| Formula | Symmetry | Method | Result |
|---|---|---|---|
| Cs2KInF4 | Cm | DFT (PBEsol) | volume of the unit cell (Z = 2) 388.8 Å³ |
| rhombohedral La2NiZn | R3m, #160 | DFT-LDA | volume of the conventional unit cell (hexagonal axes, 12 atoms) 287.0 Å³; volume per atom 23.92 Å³ |
| tetragonal AgYF4 | P4/mmm, #123 | PET-MAD-S 1.6+D3(BJ) (machine-learned potential) | conventional cell volume (Z = 1) 83.87 Å³; volume per atom 13.98 Å³ |
| trigonal TiSSe | P3m1, #156 | PBE+D3(BJ) | unit cell volume 57.96 Å³; number of formula units Z 1 |
| orthorhombic CsEu2F8 | Cmmm, #65 | r2SCAN meta-GGA | unit-cell volume (Z = 2) 357.9 Å³ |
| hexagonal Cs6AgAuS2 | P-6m2, #187 | DFT (PBEsol) | cell volume (Z = 1) 500.7 Å³ |
| tetragonal Sr2MgHgAs4 | I-4m2, #119 | PET-MAD-S 1.6 (machine-learned potential) | cell volume V 394.9 Å³; number of formula units Z 2 |
| triclinic ordered Sn0.5Si0.25Ge0.25Se2 | P-1, #2 | PET-OMAD-S (machine-learned potential) | volume of the unit cell (12 atoms) 291.1 Å³ |
| PdRuGe | F-43m | PET-OMat-S (machine-learned potential) | conventional cell volume (12 atoms) 195.2 Å³ |
| monoclinic ordered Ba0.5Sr0.5TiO3 | Cm, #8 | MACE-MPA-0 (machine-learned potential) | unit cell volume 257.9 Å³; number of atoms in the cell 20 |
| tetragonal ScPt5Si | P4/mmm, #123 | MS-PBEl | unit cell volume (Z = 1) 108.2 Å³ |
| MoReTe4 | P-6m2 | rVV10 | cell volume 161.1 Å³; number of atoms in the cell 6; volume per atom 26.84 Å³ |
| trigonal BePb5S4Te2 | P3m1, #156 | DFT (PBEsol) | unit cell volume 388.3 Å³; number of formula units Z 1 |
| triclinic Ti8Ru13Ge7 | P1, #1 | r2SCAN meta-GGA | unit cell volume (56 atoms) 778.4 Å³ |
| rhombohedral Zr3Fe8Al | R3m, #160 | DFT (PBE) | unit cell volume (hexagonal axes, 36 atoms) 500.8 Å³ |
| monoclinic Hf3N | P2/m, #10 | r2SCAN meta-GGA | volume of the unit cell 1361 Å³; number of atoms in the cell 80 |
| triclinic Ba7Mn2O9 | P-1, #2 | r2SCAN+U | unit cell volume 345.2 Å³; number of formula units Z 1 |
| trigonal SrCaNI | P-3m1, #164 | PET-OMat-S (machine-learned potential) | volume of the unit cell (8 atoms) 201.9 Å³ |
| TaW2B | Cmcm | DFT (PBEsol) | volume of the conventional unit cell 214.6 Å³; number of atoms in the cell 16; volume per atom 13.41 Å³ |
| tetragonal ScPt6Al | P4/mmm, #123 | r2SCAN meta-GGA | cell volume V (8 atoms) 121.8 Å³ |
| BAlP2 | P-4m2 | PET-OMAD-S (machine-learned potential) | unit cell volume 62.69 Å³; number of formula units Z 1 |
| hexagonal Al2SeS | P-6m2, #187 | PBE+D4 | unit cell volume 183.2 Å³; number of formula units Z 2; volume per atom 22.90 Å³ |
| Na2LiB3O6 | C2/c | r2SCAN meta-GGA | unit cell volume (48 atoms) 490.1 Å³; volume per atom 10.21 Å³ |
| rhombohedral InSb3Se3Te3 | R3m, #160 | rev-vdW-DF2 | volume of the conventional unit cell (hexagonal axes, Z = 3) 905.7 Å³ |
| tetragonal ZrIn | P4/nmm, #129 | DFT (PBEsol) | volume of the unit cell (Z = 2) 89.56 Å³; volume per atom 22.39 Å³ |
| c-silicon | - | MACE-MPA-0 (machine-learned potential) | volume of the conventional unit cell (8 atoms) 163.4 Å³; volume per atom 20.43 Å³ |
| hexagonal CaIn2 | P6_3/mmc, #194 | r2SCAN meta-GGA | cell volume V 162.2 Å³; number of formula units Z 2 |
| Ba4BiO6 | R-3c | r2SCAN meta-GGA | unit cell volume (hexagonal axes) 1261 Å³; number of formula units Z 6; volume per atom 19.11 Å³ |
| trigonal YScInN3 | P3m1, #156 | DFT-LDA | conventional cell volume 74.24 Å³; number of atoms in the cell 6; volume per atom 12.37 Å³ |
| marcasite-type osmium diantimonide | - | PET-OMAD-S (machine-learned potential) | unit cell volume (Z = 2) 127.4 Å³ |
| monoclinic Ti2Sn3S5Se5 | Cm, #8 | rev-vdW-DF2 | volume of the unit cell 696.4 Å³; number of atoms in the cell 30 |
| anosovite-type tantalum(V) nitride | - | PET-OMat-S (machine-learned potential) | cell volume (Z = 4) 416.4 Å³; volume per atom 13.01 Å³ |